Calculated properties

Hf2Cu2GaSiAs2 [P-4m2] by r2SCAN+SOC → unit cell volume 128.2 Å³, number of atoms in the cell 8
KLiSe [P63/mmc] by r2SCAN+rVV10 → unit cell volume 150.6 Å³, number of formula units Z 2, volume per atom 25.10 Å³
Nb2SnC MAX phase [P6_3/mmc] by DFT (r2SCAN) → unit cell volume 127.3 Å³, number of atoms in the cell 8
BiPOS2 [P4/nmm] by r2SCAN+D3(BJ) → unit cell volume 180.2 Å³, number of atoms in the cell 10
Sc4In3Sn [Pmm2] by DFT (r2SCAN) → unit cell volume (Z = 1) 193.1 Å³
Ba2Mg6AgGa [R-3m] by DFT (r2SCAN) → unit cell volume (hexagonal axes) 873.3 Å³, number of atoms in the cell 30, volume per atom 29.11 Å³
Sr2Ag2Au4Al [I4/mmm] by DFT (r2SCAN) → unit cell volume 403.4 Å³, number of formula units Z 2
ordered Mg0.75Cd0.25O [P-6m2] by DFT (LDA) → unit cell volume 95.50 Å³, number of atoms in the cell 8
Si3H8O(OH)2 [P1] by r2SCAN+D4 → unit cell volume (Z = 1) 180.6 Å³
KICl2 [C2/c] by DFT (r2SCAN) → unit cell volume 605.7 Å³, number of atoms in the cell 16
Mn2AlIn [P4/mmm] by hybrid DFT (HSE06) → unit cell volume 72.72 Å³, number of formula units Z 1
ZrSnO3 [R-3] by HSE06+D3 → unit cell volume (hexagonal axes) 498.3 Å³, number of atoms in the cell 30
GaAs5Se6Te3 [P3m1] by MACE-MPA-0+D3(BJ) (machine-learned potential) → unit cell volume 359.9 Å³, number of formula units Z 1
CaS2 [C2/c] by DFT (r2SCAN) → unit cell volume (12 atoms) 268.0 Å³
Hf3SnS8 [P-4m2] by DFT-PBE → unit cell volume (12 atoms) 253.6 Å³, volume per atom 21.13 Å³
BaPb2S3 [Pmmn] by r2SCAN+rVV10 → unit cell volume (12 atoms) 342.7 Å³
PbO2 [C2/m] by DFT (r2SCAN) → unit cell volume 264.5 Å³, number of atoms in the cell 18
ordered CsCl0.5Br0.5 [P4/mmm] by DFT-PBE → unit cell volume 158.6 Å³, number of atoms in the cell 4
Ga3Al2N5 [I-4m2] by PET-OMAD-S (machine-learned potential) → unit cell volume 220.5 Å³, number of formula units Z 2
Ag2TiWO6 [R3] by MS2 → unit cell volume (hexagonal axes) 347.2 Å³, number of atoms in the cell 30
Li4Zn2Fe3S7 [C2] by DFT (r2SCAN) → unit cell volume 579.8 Å³, number of atoms in the cell 32
RbCrF3 [P3121] by r2SCAN+U+rVV10 → unit cell volume 223.8 Å³, number of formula units Z 3
Y2Sc3In2N7 [R3m] by DFT-PBEsol → unit cell volume (hexagonal axes, 42 atoms) 522.1 Å³
Ir3Si [P4/mmm] by DFT (r2SCAN) → unit cell volume (Z = 1) 54.64 Å³